First-principles data

CrB-type GeY [Cmcm, orthorhombic] (-3.6% [100] uniaxial strain) was studied in DFT-PBEsol, where its density of states within about 0.2 eV of the Fermi level equals 0.563 states/eV per atom, its mean Fermi velocity equals 4.170 10⁵ m/s and its uniaxial stress, positive in tension equals -4.319 GPa.
Within DFT-PBEsol, Ag2InAlO2Se2 [P1] (remark: doubtful: it relaxed to a cell whose proportions differ from the given one's by over 8%) is found to have a density of states within about 0.2 eV of the Fermi level of 0.115 states/eV per atom.
Within DFT (LDA), MoPt3 [Pm-3m] (+1.5% biaxial strain in the (001) plane, other dimensions held) is found to have a density of states within about 0.2 eV of the Fermi level of 1.606 states/eV per atom and a largest spin moment on one atom of 0.000 μB.
Within DFT-HSE06, AlPtW [P4/nmm, tetragonal] is found to have a density of states within about 0.2 eV of the Fermi level of 0.276 states/eV per atom.
CrRu3 [Imm2] was studied in HISS, where its density of states within about 0.2 eV of the Fermi level equals 0.776 states/eV per atom and its mean Fermi velocity equals 5.123 10⁵ m/s.
CdMg2Zr2 [I4/mmm, tetragonal] (constrained to the Mg2Zr2Zn lattice) was studied in DFT-PBEsol, where its density of states within about 0.2 eV of the Fermi level equals 0.816 states/eV per atom.
The (110) surface of AlNb2Ta [P4/mmm, tetragonal] (t_film = 4.8 Å) was studied in optPBE-vdW, where its density of states within about 0.2 eV of the Fermi level equals 1.315 states/eV per atom.
La3Sn2Ga [P-3m1] was studied in DFT-PBEsol, where its density of states within about 0.2 eV of the Fermi level equals 0.908 states/eV per atom.